At the r2SCAN+rVV10 level, tetragonal Rb₂SeI₂Br₄ (space group No. 87) shows a distance to the next valence band of 0.00 eV. According to r²SCAN, AlTaO4 (space group P21/c) has a distance to the next valence band of 0.36 eV. According to r2SCAN+rVV10, triclinic C₁₂H₈BrF₃N₂O₃ (space group No. 2) has a distance to the next valence band of 0.01 eV. According to r2SCAN+rVV10, triclinic C₂₁H₁₄N₄ (space group No. 2) has a distance to the next valence band of 0.05 eV.